DFT results

Q: What does r2SCAN+SOC give for AuCa₂Sn (P4/mmm, no. 123)?
A: The cell volume V (4 atoms) is 102.4 Å³ and the volume per atom is 25.61 Å³.

Q: What does r2SCAN+rVV10 give for BaCaSe₂ (R-3m, no. 166)?
A: The cell volume V (hexagonal axes) is 368.0 Å³, the number of formula units Z is 3 and the volume per atom is 30.67 Å³.

Task: estimate the MACE-MPA-0 (machine-learned potential) result for Al₂GaN₄Sb (Pm, no. 6).
Answer: cell volume V 103.6 Å³, number of atoms in the cell 8 and volume per atom 12.95 Å³

Q: What does r²SCAN give for RbCd(CO3)F (P-6m2)?
A: The cell volume V is 102.1 Å³ and the number of atoms in the cell is 7.

Task: estimate the r²SCAN result for O₆RhSr₂Zn (P2₁/c, no. 14).
Answer: cell volume V 245.0 Å³ and number of formula units Z 2

Q: What does r²SCAN give for Ca₅Ni₂S₁₂Sr₃ (R32, no. 155)?
A: The cell volume V (hexagonal axes) is 1453 Å³ and the number of formula units Z is 3.

Task: estimate the r²SCAN result for Ce₂O₂Se (I4/mmm, no. 139).
Answer: cell volume V 198.4 Å³, number of atoms in the cell 10 and volume per atom 19.84 Å³

Task: estimate the BLYP result for hexagonal B₂Mg.
Answer: cell volume V 29.28 Å³, number of atoms in the cell 3 and volume per atom 9.760 Å³

Q: What does r2SCAN+D4 give for GeO₈Se₂ (P-3, no. 147)?
A: The cell volume V (11 atoms) is 138.7 Å³ and the volume per atom is 12.61 Å³.

Q: What does GGA-PBE give for TbLaMn8C2 (Amm2)?
A: The cell volume V (24 atoms) is 327.4 Å³.

Task: estimate the r2SCAN+rVV10 result for ScSe₃Y (Fddd, no. 70).
Answer: cell volume V 2074 Å³ and number of atoms in the cell 80

Task: estimate the r2SCAN+rVV10 result for Rh2NiZn3 (P-3m1).
Answer: cell volume V 151.5 Å³ and number of atoms in the cell 12

Q: What does r²SCAN give for AsIn₂Sb (Pmn2₁, no. 31)?
A: The cell volume V is 254.1 Å³, the number of formula units Z is 2 and the volume per atom is 31.77 Å³.

Q: What does r2SCAN+rVV10 give for CdInSbTe (Pmm2, no. 25)?
A: The cell volume V (Z = 1) is 139.4 Å³ and the volume per atom is 34.85 Å³.

Task: estimate the r2SCAN+rVV10 result for C₄GeSi₃ (P3m1, no. 156).
Answer: cell volume V 85.44 Å³ and number of formula units Z 1

Q: What does r2SCAN+rVV10 give for Se₅SnSr₂ (P2₁2₁2, no. 18)?
A: The cell volume V (Z = 8) is 1728 Å³.

Q: What does GGA-PBEsol give for CsI₃Pb (Pm-3m, no. 221)?
A: The cell volume V is 242.6 Å³ and the number of formula units Z is 1.

Task: estimate the DFT-LDA result for AgCu₄Sn (F-43m, no. 216).
Answer: cell volume V (Z = 4) 322.2 Å³

Q: What does r²SCAN give for BiLaSb₂Th₂ (P-3m1, no. 164)?
A: The cell volume V is 203.0 Å³ and the number of formula units Z is 1.

Task: estimate the GGA-PBE result for ZnCd (Fd-3m).
Answer: cell volume V 288.9 Å³, number of formula units Z 8 and volume per atom 18.05 Å³

Task: estimate the DFT-LDA result for Rb2CsIrCl6 (I4/m).
Answer: cell volume V 586.5 Å³, number of atoms in the cell 20 and volume per atom 29.32 Å³

Task: estimate the r2SCAN+SOC result for GeMoZr (Pnma, no. 62).
Answer: cell volume V 209.6 Å³ and number of formula units Z 4

Q: What does r2SCAN+rVV10 give for LiOH·H₂O (C222₁, no. 20)?
A: The cell volume V is 175.7 Å³, the number of formula units Z is 4 and the volume per atom is 7.320 Å³.

Task: estimate the GFN1-xTB (tight binding) result for AlB7N8 (Cm).
Answer: cell volume V 208.6 Å³ and number of atoms in the cell 32

Task: estimate the GGA-PBE result for Pt₃Rb₂S₄ (Fmmm, no. 69).
Answer: cell volume V 957.6 Å³ and number of atoms in the cell 36

Q: What does HISS give for wurtzite CdTe?
A: The cell volume V is 139.2 Å³, the number of formula units Z is 2 and the volume per atom is 34.79 Å³.

Q: What does RPBE give for alpha-AlH₃?
A: The cell volume V (hexagonal axes, Z = 6) is 225.8 Å³.

Task: estimate the r2SCAN+rVV10 result for Al₃ScTe₆ (P-31c, no. 163).
Answer: cell volume V 772.2 Å³ and number of formula units Z 2

Task: estimate the r2SCAN+rVV10 result for Ag₃Br₄H (P2₁, no. 4).
Answer: cell volume V 387.5 Å³, number of atoms in the cell 16 and volume per atom 24.22 Å³

Task: estimate the r²SCAN result for Y15IrSi16 (Cmm2).
Answer: cell volume V 1362 Å³, number of atoms in the cell 64 and volume per atom 21.28 Å³

Task: estimate the GGA-PBEsol result for BrCo₂Li₅S₄ (Imm2, no. 44).
Answer: cell volume V 387.9 Å³ and number of atoms in the cell 24

Q: What does DFT-LDA give for Li₂Na₂SeTe (P4mm, no. 99)?
A: The cell volume V (6 atoms) is 134.7 Å³ and the volume per atom is 22.45 Å³.